Calculated properties

RuIn3 [P42/mnm], neutral In vacancy, site 4c at 0 0.5 0, In-rich / DFT (r2SCAN) / unrelaxed formation energy: 2.73 eV
Mg2Ir3Sb [P-3m1], neutral Sb vacancy, Sb-rich / DFT (r2SCAN) (remark: ends as Ir on Sb's site beside a vacancy of Ir) / unrelaxed formation energy: 2.50 eV / change of net moment: 0.0 μB
Bi2Cu2O2SSe [P4mm, #99], neutral V(Cu), Cu-rich conditions / DFT (r2SCAN) / unrelaxed formation energy: 0.28 eV
Al3Pt5 [Pbam, #55], neutral V(Al), Al-rich environment, lattice site 4h, frac. coords 0.18 0.86 0.5 / DFT (r2SCAN) / unrelaxed formation energy: 2.24 eV / change of net moment: 0.0 μB
tetragonal AgGaS2, neutral V(Ga), Ga-rich conditions / DFT (r2SCAN) / unrelaxed formation energy: 5.38 eV / change of net moment: 1 μB
SSb3Sc5 [P63/mcm, #193], neutral V(Sb), Sb-rich conditions / DFT (r2SCAN) / unrelaxed formation energy: 3.81 eV / change of net moment: 0.0 μB
rock-salt PbSe, neutral V(Pb), Pb-rich conditions / r2SCAN+rVV10 / unrelaxed formation energy: 2.36 eV / change of net moment: 0.0 μB
SrCaPdO3 [C2/m], neutral Sr vacancy, Sr-rich / DFT (r2SCAN) / unrelaxed formation energy: 8.01 eV
NdZn11 [I41/amd, #141], neutral V(Zn), under zinc-rich conditions, 8d position at fractional coordinates 0, 0, 0.5 / DFT (r2SCAN) / unrelaxed formation energy: 0.79 eV
Ta2B [I4/mcm], neutral B vacancy, B-rich / DFT (r2SCAN) (remark: Another defect let the crystal relax to a form that is 9 meV per atom lower, so the crystal may be unstable, though in a metal so small a gain may come from the sampling of k-points) / unrelaxed formation energy: 3.67 eV / change of net moment: 0.0 μB
C6H8CdCl2N2 [P21/m, #11], neutral V(Cd), Cd-rich conditions / r2SCAN+rVV10 / unrelaxed formation energy: 4.83 eV / change of net moment: 2 μB
Hg3Sr [P63/mmc, #194], neutral V(Hg), Hg-rich conditions / DFT (r2SCAN) / unrelaxed formation energy: 0.70 eV
rock-salt GeSe [Fm-3m, #225], neutral V(Se), Se-rich conditions / DFT (r2SCAN) (remark: Another defect let the crystal relax to a form that is 14 meV per atom lower, so the crystal is unstable at 0 K, and these numbers are for the undistorted form) / unrelaxed formation energy: 2.50 eV / change of net moment: 0.0 μB
Hg5Se4S [R3m], neutral Se vacancy, site 3a at 0 0 0.15, Se-rich / r2SCAN+rVV10 (remark: ends as Hg on Se's site beside a vacancy of Hg) / unrelaxed formation energy: 2.84 eV
InNbO4 [P2/c, #13], neutral V(Nb), Nb-rich conditions / DFT (r2SCAN) / unrelaxed formation energy: 18.80 eV / change of net moment: 1 μB
CuFSeSr [P4/nmm, #129], neutral V(Se), Se-rich conditions / DFT (r2SCAN) / unrelaxed formation energy: 3.72 eV / change of net moment: 0.0 μB